DFT-PBEsol run on Ru3WTi4 (P4/mmm) finished: volume of the unit cell (8 atoms) = 115.9 Å³
r²SCAN+rVV10 run on Ba2AsTe5 (Cm) finished: unit cell volume = 584.8 Å³, number of atoms in the cell = 16, volume per atom = 36.55 Å³
DFT-PBE run on Ni5Ir3Ge2Si6 (Pm) finished: volume of the unit cell (16 atoms) = 217.7 Å³
rigid-ion Morse (force field) run on ZnO finished: unit cell volume (4 atoms) = 46.52 Å³